Calculated properties

| compound | space group | system | functional | remark | barrier to splitting adsorbed CH4 in r2SCAN [eV] | barrier to splitting gaseous CH4 in r2SCAN [eV] | transition-state energy for splitting CH4 in r2SCAN [eV] |
|---|---|---|---|---|---|---|---|
| Mn2AlSi | I4/mmm, No. 139 | (112) surface plane | r2SCAN | on (112), next to Mn | 1.16 | 1.106 | 1.11 |